Simulation summary

formula, space group, system, functional, remark, result
ordered In0.6Al0.4P, "C2/m, no. 12", +1.2% (001) biaxial strain, r2SCAN, -, volume 19.2 Å³ per atom
CaYPt, "Pnma, no. 62", -, r2SCAN, -, states at Fermi level with spin-orbit coupling 0.82 per eV per atom; cohesive energy with spin-orbit coupling 4.67 eV/atom
RbPt2S3, R-3m, "Rb vacancy, in the growth that favours it most", r2SCAN with HSE06 band edges, further charges may be stable, formation energy with Fermi level in mid gap 0.31 eV
ScHfIn2, "P4/mmm, no. 123", -, r2SCAN, -, plasma frequency 4.14 eV; rms Fermi velocity 5.24 ×10⁵ m/s; resistivity times mean free path 16.0 ×10⁻¹⁶ Ω m²; lowest plasma frequency 2.41 eV; highest plasma frequency 4.78 eV; resistivity times mean free path along best axis 12.3 ×10⁻¹⁶ Ω m²